Task: estimate the DFT-r2SCAN result for NbVCo (Imma).
Answer: net moment per formula unit 0.00 μB

Task: estimate the DFT-HSE06 result for Ca2BN2Br (R-3m).
Answer: net moment per formula unit 0.00 μB

Task: estimate the DFT-r2SCAN result for CaBeO2 (Cmcm).
Answer: net moment per formula unit 0.00 μB

Task: estimate the r2SCAN+rVV10 result for PbSc2ZrS6 (C2/m).
Answer: net moment per formula unit 0.00 μB

Q: What does r2SCAN+rVV10 give for Zn4SbPI2 (I-42m)?
A: The net moment per formula unit is 0.00 μB.

Task: estimate the r2SCAN+rVV10 result for K3Ce3NpS8 (R-3m).
Answer: net moment per formula unit 6.0 μB

Task: estimate the DFT-r2SCAN result for NaBiTe2 (R-3m).
Answer: net moment per formula unit 0.00 μB

Task: estimate the r2SCAN+U+rVV10 result for NiNbF8 (C2/m) (remark: the magnetic order is undecided).
Answer: net moment per formula unit 0.00 μB

Q: What does vdW-DF-C09 give for FeAuF6 (R-3)?
A: The net moment per formula unit is 3.00 μB.

Q: What does HSEsol give for BaCdGa4O8 (Imm2)?
A: The net moment per formula unit is 0.00 μB.

Q: What does r2SCAN+U give for AgVO(AsO4) (P2_1/c)?
A: The net moment per formula unit is 0.00 μB.

Q: What does HSE06+D3 give for tetragonal LaBiOS2?
A: The net moment per formula unit is 0.00 μB.

Task: estimate the r2SCAN+rVV10 result for CaBe2P2 (P-3m1).
Answer: net moment per formula unit 0.00 μB

Q: What does DFT-r2SCAN give for TmMn2O5 (Pbam) (remark: 4f moments left out)?
A: The net moment per formula unit is 0.00 μB.

Q: What does DFT-r2SCAN give for Be2Mn2Al3Ir5Se16 (P2/m)?
A: The net moment per formula unit is 0.00 μB.

Task: estimate the DFT-r2SCAN result for MnPt3Zn2 (P4/mmm).
Answer: net moment per formula unit 0.00 μB

Task: estimate the r2SCAN+rVV10 result for TiO2 (I-42d).
Answer: net moment per formula unit 0.00 μB

Task: estimate the DFT-HSE06 result for In4Al2Si3O11 (P21212).
Answer: net moment per formula unit 0.00 μB

Task: estimate the r2SCAN+rVV10 result for Rb2CaPbBr6 (P4/m).
Answer: net moment per formula unit 0.00 μB

Q: What does TPSS give for Ir2CoCuAl4 (C222) (remark: another spin order may be lower)?
A: The net moment per formula unit is 1.39 μB.

Q: What does DFT-r2SCAN give for Ti12RhGa3 (P4/mmm)?
A: The net moment per formula unit is 0.00 μB.

Task: estimate the DFT-r2SCAN result for TlMnSe2 (R-3m).
Answer: net moment per formula unit 4.06 μB

Q: What does DFT-r2SCAN give for TiMnPd2 (I4/mmm)?
A: The net moment per formula unit is 0.00 μB.

Task: estimate the DFT-r2SCAN result for ZnTcF6 (R-3).
Answer: net moment per formula unit 3.00 μB

Q: What does DFT-r2SCAN give for La4IrCu2Si3HBr (P3m1)?
A: The net moment per formula unit is 0.00 μB.

Q: What does DFT-r2SCAN give for Ca7SnN6 (Ibam)?
A: The net moment per formula unit is 0.00 μB.

Task: estimate the DFT-r2SCAN result for Ba2Mn2BiAs3 (Imm2).
Answer: net moment per formula unit 0.00 μB

Q: What does r2SCAN+rVV10 give for Cd2ZnTe2Se (Imm2)?
A: The net moment per formula unit is 0.00 μB.

Task: estimate the DFT-r2SCAN result for Cd2AlSbO6 (P2_1/c).
Answer: net moment per formula unit 0.00 μB

Q: What does PBE+U give for GdRh4Sn2Ge4 (I-42m)?
A: The net moment per formula unit is 0.00 μB.

Q: What does WC give for MnB2 (P6/mmm) (remark: not the ground state)?
A: The net moment per formula unit is 1.71 μB.

Q: What does DFT-r2SCAN give for RhPO4 (C2/m)?
A: The net moment per formula unit is 0.00 μB.